Computed values

With LDA, we obtain for KNa$_2$AuO [P4/mmm, #123] a cell volume of 102.4 Å³ and a number of atoms in the cell of 5. Calculations on CdZn$_3$O$_4$ [Amm2, #38] with WC yield a conventional cell volume of 211.7 Å³ and a number of atoms in the cell of 16.